We ran PBEsol+DMFT on trigonal VMo$_3$S$_7$Se in P3m1, No. 156 and found that its electronic heat capacity coefficient γ is 12.41 mJ/(mol K²).

We ran PBEsol+DMFT on orthorhombic Mo$_2$PtCu in Pmm2, No. 25 and found that its electronic heat capacity coefficient γ is 6.432 mJ/(mol K²).

We ran DFT (PBEsol) on trigonal BaSi$_2$ (under 0.5 GPa) and found that its entropy at 298.15 K is 95.25 J/(mol K).

We ran PBEsol+DMFT on tetragonal TiMoVCrC$_2$ in P4mm, No. 99 and found that its electronic heat capacity coefficient γ is 7.914 mJ/(mol K²).

When 1T-PdSe$_2$ in P-3m1, No. 164 is calculated with PBEsol+DMFT, the electronic heat capacity coefficient γ is 2.970 mJ/(mol K²).

We ran r2SCAN meta-GGA on hexagonal CaCuIn in P-62m, No. 189 and found that its energy above hull is 69 meV/atom, its cohesive energy is 3.12 eV/atom, its states at Fermi level is 0.53 per eV per atom, its unenhanced Sommerfeld coefficient is 3.75 mJ/(mol K²) and its density is 5.50 g/cm³.

We ran PBEsol+DMFT on orthorhombic Cu$_3$Co in Immm, No. 71 and found that its electronic heat capacity coefficient γ is 60.24 mJ/(mol K²).

We ran r2SCAN meta-GGA on monoclinic Pd$_2$IrTe$_4$ in C2/m, No. 12 and found that its energy above hull is 91 meV/atom, its cohesive energy is 3.76 eV/atom, its states at Fermi level is 0.49 per eV per atom, its unenhanced Sommerfeld coefficient is 8.12 mJ/(mol K²), its density is 9.43 g/cm³ and its formation energy with spin-orbit coupling is -0.262 eV/atom.

We ran r2SCAN meta-GGA on CrB-type ZrSi and found that its energy above hull is 0.0 meV/atom, its cohesive energy is 6.16 eV/atom, its states at Fermi level is 0.24 per eV per atom, its unenhanced Sommerfeld coefficient is 1.14 mJ/(mol K²) and its density is 5.62 g/cm³. As measured, ZrSi (B27 orthorhombic, Pnma) has a density of 5.56 g/cm³.

When amorphous S-Se-Ge (35 at.% Se and 15 at.% Ge, balance S) is calculated with r²SCAN+rVV10 (remark: a learned potential made the glass), the vibrational entropy at 300 K is 4.35 k_B per atom and the zero-point energy is 36.3 meV/atom.

When triclinic FeRhIr$_3$ in P-1, No. 2 is calculated with r2SCAN meta-GGA, the energy above hull is 63 meV/atom, the cohesive energy is 6.34 eV/atom, the states at Fermi level is 0.87 per eV per atom, the unenhanced Sommerfeld coefficient is 10.30 mJ/(mol K²), the density is 17.7 g/cm³ and the formation energy with spin-orbit coupling is -0.049 eV/atom.

We ran r2SCAN meta-GGA on hexagonal Ta$_4$GeC$_2$Sb in P-6m2, No. 187 and found that its energy above hull is 104 meV/atom, its cohesive energy is 7.12 eV/atom, its states at Fermi level is 0.42 per eV per atom, its unenhanced Sommerfeld coefficient is 7.92 mJ/(mol K²), its density is 13.08 g/cm³ and its formation energy with spin-orbit coupling is -0.431 eV/atom.

When orthorhombic PtNi$_2$ in Cmcm, No. 63 is calculated with PBEsol+DMFT, the electronic heat capacity coefficient γ is 33.87 mJ/(mol K²).

We ran r2SCAN meta-GGA on orthorhombic Sc$_2$ZnP in Amm2, No. 38 and found that its energy above hull is 97 meV/atom, its cohesive energy is 4.18 eV/atom, its states at Fermi level is 0.59 per eV per atom, its unenhanced Sommerfeld coefficient is 5.56 mJ/(mol K²) and its density is 4.32 g/cm³.

We ran r²SCAN, harmonic, at constant volume on orthorhombic Si$_7$N$_8$ in Imm2, No. 44 and found that its harmonic heat capacity at 298 K by r2SCAN is 210 J/(mol K).

When Hf5MnSb2 in I4/mcm is calculated with PBEsol+DMFT, the electronic heat capacity coefficient γ is 23.024 mJ/(mol K²).